DFT results

Cs2F6MnPb [Fm-3m] / r2SCAN+U / net magnetic moment μ: 0.0 μB/atom
ReS2Se2Sn [P-3m1] / optB86b-vdW / net magnetic moment μ: 0.1 μB/atom
Ba6RhAg3 [P21/c] / r2SCAN meta-GGA / net magnetic moment μ: 0.0 μB/atom
Be5Se2Te3 [I-4m2] / r2SCAN meta-GGA / net magnetic moment μ: 0.0 μB/atom
BaFe4O7Y [C2] / r2SCAN+U / net magnetic moment μ: 0.0 μB/atom
CaNpO8Zr2 [Cmmm] / r2SCAN meta-GGA / net magnetic moment μ: 0.0 μB/atom
Ba5O15W4 [P-3m1] / r2SCAN+rVV10 (remark: the magnetic order is undecided) / net magnetic moment μ: 0.0 μB/atom
rhombohedral FeLaO3, at 2.5 GPa / r2SCAN meta-GGA / net magnetic moment μ: 1.0 μB/atom [measured: FeLaO3 (orthorhombic perovskite, Pnma) at ambient pressure: saturation moment per atom 0.0088 μB (single crystal, in a saturating field, weak ferromagnetic moment of canted antiferromagnet)]
Ba2O6RuSr [I4/m] / r2SCAN meta-GGA / net magnetic moment μ: 0.2 μB/atom
YPa2S3 [I4/mmm] / r2SCAN meta-GGA / net magnetic moment μ: 0.1 μB/atom
Eu2MgMoO6 [C2/m] / r2SCAN meta-GGA / net magnetic moment μ: 1.4 μB/atom
CaMg3O12Si4 [C2] / r2SCAN meta-GGA / net magnetic moment μ: 0.0 μB/atom